Simulation summary

Mg6Pt5 (Cmmm, No. 65)
functional: r2SCAN
absorption cross section per unit volume of a small sphere in water from 400 to 700 nm: 22 μm²/μm³
absorption cross section per unit volume of a small sphere in water from 700 to 1350 nm: 3.6 μm²/μm³

Sr2CuPdO4 (P4/mmm)
functional: r2SCAN
Cu–O nearest-neighbor distance: 1.93 Å
Pd–O nearest-neighbor distance: 2.05 Å
Sr–O nearest-neighbor distance: 2.63 Å

P4/mmm MnGa(001) on Pnma SrSnO3(010)
functional: r2SCAN+rVV10
smallest cross-interface atomic separation: 1.88 Å

NaHgPO4 (Cmcm, No. 63), 300 K
functional: r2SCAN
median phonon MFP for thermal transport: 12 nm
median group velocity of heat-carrying phonons: 3.4 km s⁻¹
median phonon lifetime (heat-carrying modes): 4.0 ps

Co(OH)2(001) surface (C2/m, No. 12), H termination above O, from the bulk band edges
functional: HSE06
surface IP: 3.9 eV

hexagonal MnSb(10-10) surface
functional: r2SCAN
surface energy per unit area: 0.8 J/m2

LaIrGe3 (I4mm, No. 107)
functional: r2SCAN with spin–orbit coupling
remark: The undoped crystal's own electrons and holes change the coefficient by 10 μV/K or more up to 10²¹ per cm³ at 300 K, up to 10²¹ at 600 K and up to 10²¹ at 900 K, and the second set's often at heavier doping and lower temperature too. Those values hang on the overlap, and on giving electrons and holes the same relaxation time. HSE06 gives these bands no gap
S (undoped, τ ∝ 1/DOS, 300 K): 3 uV/K
S (undoped, τ ∝ 1/DOS, 600 K): 6 uV/K
S (undoped, τ ∝ 1/DOS, 900 K): 8 uV/K

MgNiB4 (Pbam, No. 55)
functional: r2SCAN
unscreened Drude plasma energy: 3.04 eV
smallest principal Drude plasma energy ħω_p: 2.60 eV
energy of the lowest-lying plasmon: 21.07 eV
solar absorptance of an opaque sample: 55 %
luminous transmittance T_lum for a 10 nm thin film: 34 %
hyperbolic spectral bandwidth Δ(ħω): 0.00 eV

HfNbMnCo(110) surface (F-43m, No. 216), slab thickness = 8.7 Å
functional: optB88-vdW
density of states within about 0.2 eV of the Fermi energy: 1.079 states/eV per atom
degree of spin polarisation around EF: -9.44 %
max. atomic spin moment ms: 2.604 Bohr magnetons

CuC6O6S2F4·6H2O (P-1)
functional: r2SCAN+rVV10
splitting between the top valence band and the next same-spin band: 0.52 eV
depth of the opposite-spin valence-band top below the VBM: 0.55 eV

monoclinic TaSb2(001) on top of cubic Au(111)
functional: r2SCAN+rVV10
ideal work of separation (W_sep): 2.56 J/m2
smallest cross-interface atomic separation: 2.68 Å
ΔΦ (TaSb2 relative to Au): -1.44 eV

Li8Sb2S (Immm, No. 71)
functional: r2SCAN shifted to the HSE06 gap
refractive index at 589 nm for light polarized along a: 2.87
refractive index along the b axis at 589 nm: 3.27
nc(589 nm): 3.00

V3Ru (Fm-3m, No. 225)
functional: r2SCAN
CIELAB lightness: 83
a* (CIELAB colour): 0.00
b* (CIELAB color): 3
C*: 3

Rb2TiW3O12 (C2)
functional: r2SCAN
principal EFG component Vzz at the Rb site: -1.52 ×10²¹ V/m²
asymmetry parameter of the electric field gradient at Rb: 0.78
Rb quadrupolar coupling magnitude: 4.92 MHz
maximum rubidium nuclear quadrupole resonance (NQR) frequency: 2.70 MHz
principal EFG component Vzz at the Ti site: -1.03 ×10²¹ V/m²
asymmetry parameter of the electric field gradient at Ti: 0.50

Cu3In3O8 (P2_1/c, No. 14), 300 K
functional: r2SCAN
frequency at 50% cumulative lattice thermal conductivity: 55 1/cm
frequency at 90% cumulative lattice thermal conductivity: 138 1/cm

ZrNi4Cu (F-43m, No. 216), Pt(Ni) center, 1/16 substitution
functional: r2SCAN
unit cell dimension a: 6.715 Å
average distance from the impurity site to the 6 nearest atoms: 2.452 Å
relative change in volume per atom: 2.285 %